Simulation summary

BiLuO3 (space group P3m1) by PBE+D3 -> unit cell volume 72.06 Å³, number of atoms in the cell 5, volume per atom 14.41 Å³
TlGaBi₂ (space group P4/mmm, tetragonal) by SevenNet-0 (machine-learned potential) -> unit cell volume 119.6 Å³, number of atoms in the cell 4, volume per atom 29.91 Å³
BeCuAuSiSe₄ (space group I4̄, tetragonal) by PET-OMAD-S (machine-learned potential) -> volume of the unit cell 328.4 Å³, number of atoms in the cell 16, volume per atom 20.53 Å³
BaAg₂ (space group Cmmm, orthorhombic) by DFT-r2SCAN -> unit cell volume 178.4 Å³, number of atoms in the cell 6